Calculated properties

Q: What does r²SCAN+rVV10 give for Ca1 S4 Tl1 V1 (P2₁/m, monoclinic)?
A: The electron DOS mass mde is 1.7 m0, the electron effective density of states (Nc) at 300 K is 5.6e+19 per cm³, the splitting between the lowest and second-lowest conduction bands is 0.20 eV, the hole effective mass mp* is 1.1 m0, the hole density-of-states effective mass is 3.2 m0 and the valence-band effective DOS at 300 K is 1.4e+20 per cm³.